Crystal & Space group & Functional & Result \\
\hline
YBr$_2$Cl & #12 & r²SCAN+rVV10 & CB effective mass m$_n$* within the layers 1.4 m0; electron DOS mass m$_{de}$ 2.9 m0; N$_c$ at 300 K 1.2e+20 cm⁻³; spacing of the two lowest CBs 0.04 eV; hole mass 1.9 m0; in-plane hole effective mass m*$_h$,∥ 2.6 m0 \\
KHg$_2$RuBr$_8$ & #2 & r²SCAN+rVV10 & CB effective mass m$_n$* within the layers 5.8 m0; electron DOS mass m$_{de}$ 2.8 m0; N$_c$ at 300 K 1.2e+20 cm⁻³; energy distance to the next-lowest conduction band with the same spin orientation 0.78 eV; energy separation to the opposite-spin conduction band minimum 0.82 eV; hole mass 2.6 m0 \\
C8H16BaN4O9S2 & P-1 & r²SCAN+rVV10 & CB effective mass m$_n$* within the layers 36 m0; electron DOS mass m$_{de}$ 11 m0; N$_c$ at 300 K 9.3e+20 cm⁻³; spacing of the two lowest CBs 0.07 eV; hole mass 7.7 m0; in-plane hole effective mass m*$_h$,∥ 9.9 m0 \\
Dy(IO$_3$)$_3$·2H$_2$O & #2 & r²SCAN+rVV10 & CB effective mass m$_n$* within the layers 2.0 m0; electron DOS mass m$_{de}$ 2.2 m0; N$_c$ at 300 K 8.2e+19 cm⁻³; spacing of the two lowest CBs 0.23 eV; hole mass 6.7 m0; in-plane hole effective mass m*$_h$,∥ 5.5 m0 \\